First-principles data

When a Te monovacancy in ordered Mg0.2Cd0.8Te (#119) (site 2c at 0 0.5 0.25, in the growth that favours it most) is calculated with r²SCAN+rVV10 with HSE06 band edges (remark: further charges may be stable), the ΔE_f(q = +2) with the Fermi energy at the VBM is 0.07 eV, the ΔE_f(q = +1) with the Fermi energy at the VBM is 1.40 eV, the ΔE_f(q = 0) with the Fermi energy at the VBM is 1.84 eV, the ΔE_f(q = -1) with the Fermi energy at the VBM is 3.50 eV and the ΔE_f(q = -2) with the Fermi energy at the VBM is 5.06 eV. We ran r²SCAN with HSE06 band edges on an Y monovacancy in orthorhombic perovskite GaYO3 (in the growth that favours it most) and found that its ΔE_f(q = +3) with the Fermi energy at the VBM is 2.66 eV, its ΔE_f(q = +1) with the Fermi energy at the VBM is 3.68 eV, its ΔE_f(q = 0) with the Fermi energy at the VBM is 5.80 eV, its ΔE_f(q = -1) with the Fermi energy at the VBM is 7.31 eV, its ΔE_f(q = -2) with the Fermi energy at the VBM is 8.47 eV and its ΔE_f(q = -3) with the Fermi energy at the VBM is 10.57 eV. When a substitutional N impurity at the Se site in kesterite SnMgCu2Se4 (in the growth that favours it most) is calculated with r²SCAN with HSE06 band edges, the ΔE_f(q = 0) with the Fermi energy at the VBM is 3.15 eV and the ΔE_f(q = -1) with the Fermi energy at the VBM is 3.20 eV. When Al on Zn's site in CuZnGaSe3 (Cm) (in the growth that favours it most) is calculated with r²SCAN with HSE06 band edges, the ΔE_f(q = +1) with the Fermi energy at the VBM is -0.23 eV and the ΔE_f(q = 0) with the Fermi energy at the VBM is 0.94 eV. When interstitial Ag in Mo10Ag6O33 (#2) (in equilibrium with the phases into which the crystal would decompose) is calculated with r²SCAN with HSE06 band edges (remark: further charges may be stable), the ΔE_f(q = +1) with the Fermi energy at the VBM is -1.44 eV and the ΔE_f(q = 0) with the Fermi energy at the VBM is 0.98 eV. When a B monovacancy in Sr7ZrB6O18 (#148) (in the growth that favours it most) is calculated with r²SCAN with HSE06 band edges, the ΔE_f(q = +2) with the Fermi energy at the VBM is 1.16 eV, the ΔE_f(q = +1) with the Fermi energy at the VBM is 1.82 eV, the ΔE_f(q = 0) with the Fermi energy at the VBM is 3.22 eV, the ΔE_f(q = -1) with the Fermi energy at the VBM is 5.59 eV, the ΔE_f(q = -2) with the Fermi energy at the VBM is 8.93 eV and the ΔE_f(q = -3) with the Fermi energy at the VBM is 11.97 eV. We ran r²SCAN with HSE06 band edges on an O monovacancy in SiO2 (#9) (site 4a at 0.44 0.44 0.02, in the growth that favours it most) (remark: further charges may be stable; From another starting structure this defect rearranged the whole cell, so a lower form exists, its energies are upper limits, and its levels may be wrong) and found that its ΔE_f(q = +1) with the Fermi energy at the VBM is -0.43 eV and its ΔE_f(q = 0) with the Fermi energy at the VBM is 0.96 eV. We ran r²SCAN with HSE06 band edges on an O monovacancy in orthorhombic perovskite ZrPbO3 (#55) (site 4e at 0 0 0.3, in the growth that favours it most) (remark: further charges may be stable) and found that its ΔE_f(q = +2) with the Fermi energy at the VBM is -2.90 eV, its ΔE_f(q = +1) with the Fermi energy at the VBM is -0.01 eV, its ΔE_f(q = 0) with the Fermi energy at the VBM is 2.64 eV, its ΔE_f(q = -1) with the Fermi energy at the VBM is 6.38 eV and its ΔE_f(q = -2) with the Fermi energy at the VBM is 9.68 eV. We ran r²SCAN with HSE06 band edges on a Cu monovacancy in chalcopyrite CuBSe2 (in the growth that favours it most) and found that its ΔE_f(q = 0) with the Fermi energy at the VBM is 0.25 eV and its ΔE_f(q = -1) with the Fermi energy at the VBM is 0.32 eV. We ran r²SCAN with HSE06 band edges on the Ni interstitial in diamond-cubic Ge (#227) (in the growth that favours it most) (remark: further charges may be stable) and found that its ΔE_f(q = +3) with the Fermi energy at the VBM is 2.93 eV, its ΔE_f(q = +2) with the Fermi energy at the VBM is 2.17 eV and its ΔE_f(q = 0) with the Fermi energy at the VBM is 2.02 eV. When a substitutional La impurity at the Ca site in Ca2Ge7O16 (#117) (in the growth that favours it most) is calculated with r²SCAN with HSE06 band edges (remark: further charges may be stable), the ΔE_f(q = +1) with the Fermi energy at the VBM is -3.12 eV and the ΔE_f(q = -1) with the Fermi energy at the VBM is 6.88 eV. When a S-on-B antisite defect in Tl3BS3 (#11) (in the growth that favours it most) is calculated with r²SCAN with HSE06 band edges, the ΔE_f(q = +3) with the Fermi energy at the VBM is 0.85 eV, the ΔE_f(q = +1) with the Fermi energy at the VBM is -0.14 eV, the ΔE_f(q = 0) with the Fermi energy at the VBM is 0.92 eV and the ΔE_f(q = -1) with the Fermi energy at the VBM is 1.69 eV. We ran r²SCAN with HSE06 band edges on a Se monovacancy in kesterite SnBeCu2Se4 (in the growth that favours it most) (remark: further charges may be stable) and found that its ΔE_f(q = 0) with the Fermi energy at the VBM is 1.28 eV. When a substitutional Al impurity at the Ti site in TiGeO4 (#65) (in the growth that favours it most) is calculated with r²SCAN with HSE06 band edges (remark: further charges may be stable), the ΔE_f(q = -1) with the Fermi energy at the VBM is 1.90 eV. When O vacancy in ZnGa3ON3 (P1) (site 1a at 0.48 0.48 0.7, in equilibrium with the phases into which the crystal would decompose) is calculated with r²SCAN with HSE06 band edges (remark: further charges may be stable), the ΔE_f(q = +2) with the Fermi energy at the VBM is -0.25 eV, the ΔE_f(q = +1) with the Fermi energy at the VBM is 0.67 eV and the ΔE_f(q = 0) with the Fermi energy at the VBM is 1.55 eV. We ran r²SCAN+rVV10 with HSE06 band edges on a substitutional Nd impurity at the Ba site in BaB2Se4 (#9) (in the growth that favours it most) and found that its ΔE_f(q = +1) with the Fermi energy at the VBM is 0.21 eV, its ΔE_f(q = 0) with the Fermi energy at the VBM is 2.30 eV and its ΔE_f(q = -1) with the Fermi energy at the VBM is 4.74 eV. We ran r²SCAN with HSE06 band edges on interstitial H in BaCl2·H2O (#62) (in the growth that favours it most) and found that its ΔE_f(q = +1) with the Fermi energy at the VBM is -1.35 eV, its ΔE_f(q = 0) with the Fermi energy at the VBM is 2.98 eV and its ΔE_f(q = -1) with the Fermi energy at the VBM is 5.63 eV. When a Sr monovacancy in SrO2 (#15) (in equilibrium with the phases into which the crystal would decompose) is calculated with r²SCAN with HSE06 band edges (remark: further charges may be stable), the ΔE_f(q = 0) with the Fermi energy at the VBM is 2.43 eV, the ΔE_f(q = -1) with the Fermi energy at the VBM is 3.66 eV and the ΔE_f(q = -2) with the Fermi energy at the VBM is 5.20 eV. We ran r²SCAN with HSE06 band edges on a substitutional Tm impurity at the Ga site in hexagonal GaN (in the growth that favours it most) and found that its ΔE_f(q = 0) with the Fermi energy at the VBM is 1.52 eV. We ran r²SCAN with HSE06 band edges on Al on Be's site in CuBeGaSe3 (Cm) (in the growth that favours it most) (remark: further charges may be stable) and found that its ΔE_f(q = +1) with the Fermi energy at the VBM is -0.23 eV and its ΔE_f(q = -1) with the Fermi energy at the VBM is 3.44 eV. We ran r²SCAN with HSE06 band edges on a substitutional N impurity at the O site in TlLi5O4 (#137) (site 8g at 0.25 0.64 0.02, in the growth that favours it most) and found that its ΔE_f(q = +3) with the Fermi energy at the VBM is 1.29 eV, its ΔE_f(q = +1) with the Fermi energy at the VBM is 3.22 eV, its ΔE_f(q = 0) with the Fermi energy at the VBM is 4.76 eV and its ΔE_f(q = -1) with the Fermi energy at the VBM is 6.97 eV. We ran r²SCAN with HSE06 band edges on a substitutional Cl impurity at the O site in bodieite (Bi2SO10Te2) (site 8f at 0.2 0.27 0.62, in the growth that favours it most) (remark: further charges may be stable) and found that its ΔE_f(q = +1) with the Fermi energy at the VBM is -1.09 eV, its ΔE_f(q = 0) with the Fermi energy at the VBM is 1.97 eV and its ΔE_f(q = -1) with the Fermi energy at the VBM is 5.36 eV. We ran r²SCAN with HSE06 band edges on a Ca-on-Sr antisite defect in double perovskite MoCaSr2O6 (in the growth that favours it most) (remark: further charges may be stable) and found that its ΔE_f(q = 0) with the Fermi energy at the VBM is 0.33 eV. When the Cu interstitial in cotunnite-type CaH2 (#62) (in the growth that favours it most) is calculated with r²SCAN with HSE06 band edges, the ΔE_f(q = +3) with the Fermi energy at the VBM is -1.91 eV, the ΔE_f(q = +2) with the Fermi energy at the VBM is -1.60 eV, the ΔE_f(q = +1) with the Fermi energy at the VBM is -0.77 eV, the ΔE_f(q = 0) with the Fermi energy at the VBM is 3.05 eV and the ΔE_f(q = -1) with the Fermi energy at the VBM is 6.27 eV. When a substitutional N impurity at the Se site in Ga2Cu2SeS3 (#5) (in the growth that favours it most) is calculated with r²SCAN with HSE06 band edges, the ΔE_f(q = 0) with the Fermi energy at the VBM is 2.63 eV and the ΔE_f(q = -1) with the Fermi energy at the VBM is 2.71 eV. We ran r²SCAN+rVV10 with HSE06 band edges on Se vacancy in Zn2TeSe (R3m) (in the growth that favours it most) and found that its ΔE_f(q = +2) with the Fermi energy at the VBM is 0.92 eV, its ΔE_f(q = +1) with the Fermi energy at the VBM is 1.96 eV and its ΔE_f(q = 0) with the Fermi energy at the VBM is 2.09 eV. We ran r²SCAN with HSE06 band edges on interstitial O in AgAsTeO6 (P-31c) (in equilibrium with the phases into which the crystal would decompose) (remark: further charges may be stable) and found that its ΔE_f(q = 0) with the Fermi energy at the VBM is 2.67 eV, its ΔE_f(q = -1) with the Fermi energy at the VBM is 4.99 eV and its ΔE_f(q = -2) with the Fermi energy at the VBM is 7.12 eV. We ran r²SCAN+rVV10 with HSE06 band edges on a substitutional In impurity at the Cd site in ordered Cd0.5Zn0.5Se (#160) (in the growth that favours it most) and found that its ΔE_f(q = +1) with the Fermi energy at the VBM is -1.20 eV and its ΔE_f(q = 0) with the Fermi energy at the VBM is 0.51 eV. When a substitutional Pb impurity at the Bi site in Bi2Ba2O5 (#14) (in the growth that favours it most) is calculated with r²SCAN with HSE06 band edges, the ΔE_f(q = -1) with the Fermi energy at the VBM is 1.61 eV. When a Zn-on-Tm antisite defect in ZnTmCsTe3 (#63) (in the growth that favours it most) is calculated with r²SCAN+rVV10 with HSE06 band edges (remark: further charges may be stable), the ΔE_f(q = +1) with the Fermi energy at the VBM is 1.32 eV, the ΔE_f(q = 0) with the Fermi energy at the VBM is 1.07 eV and the ΔE_f(q = -1) with the Fermi energy at the VBM is 1.53 eV. We ran r²SCAN with HSE06 band edges on the Li interstitial in Bi2P4O13 (#15) (in the growth that favours it most) and found that its ΔE_f(q = +1) with the Fermi energy at the VBM is -2.56 eV and its ΔE_f(q = 0) with the Fermi energy at the VBM is 2.22 eV. We ran r²SCAN+rVV10 with HSE06 band edges on an O monovacancy in C11H10O3 (#4) (site 2a at 0.21 1.0 0.91, in equilibrium with the phases into which the crystal would decompose) (remark: Its formation energy is below zero at every Fermi level, so either the crystal takes up this defect in bulk, or a competing phase that would limit it isn't listed) and found that its ΔE_f(q = 0) with the Fermi energy at the VBM is -0.36 eV and its ΔE_f(q = -1) with the Fermi energy at the VBM is 2.57 eV.